Calculations on MgGeO₃ (space group P2₁/m) with HSE06+D3 yield a unit cell volume (Z = 2) of 121.4 Å³ and a volume per atom of 12.14 Å³. Calculations on the Ta-Pd-Cu compound TaPd₂Cu (space group I4/mmm) with GGA-PBEsol yield a unit cell volume (8 atoms) of 114.3 Å³. With GGA-PBEsol, we obtain for Pb₈STe₇ (space group Pmmm) a unit cell volume (16 atoms) of 519.1 Å³. With PET-OMAD-S (machine-learned potential), we obtain for gray As (space group R-3m) a unit cell volume (hexagonal axes, 6 atoms) of 124.3 Å³. With Stillinger-Weber (force field), we obtain for the cadmium mercury selenide CdHg₂Se₃ (space group P3m1) a unit cell volume of 168.0 Å³, a number of atoms in the cell of 6 and a volume per atom of 27.99 Å³. Calculations on SnSb2S2Te2 (space group R3m) with LDA yield a unit cell volume (hexagonal axes) of 563.5 Å³ and a number of atoms in the cell of 21. Calculations on Fe₂BiSb₃F₁₆ (space group Cm) with PET-OMat-S (machine-learned potential) yield a unit cell volume of 687.5 Å³ and a number of atoms in the cell of 44. With SevenNet-0 (machine-learned potential), we obtain for CSi₉ (space group I4̄) a unit cell volume (Z = 2) of 361.1 Å³. Calculations on Pb4SSe2Te (space group Pm) with rev-vdW-DF2 yield a unit cell volume of 243.0 Å³ and a number of formula units Z of 1. With optB88-vdW, we obtain for Mg₂Zn₅Se₂Te₅ (space group R3m) a unit cell volume (hexagonal axes) of 1230 Å³ and a number of formula units Z of 3. With GGA-PBE, we obtain for Ni2Ga3 (space group P-3m1) a unit cell volume of 70.97 Å³ and a number of formula units Z of 1. Calculations on Zn₂Ni₂TiSiO₈ (space group Imm2) with GGA-PBEsol yield a unit cell volume (Z = 2) of 277.6 Å³.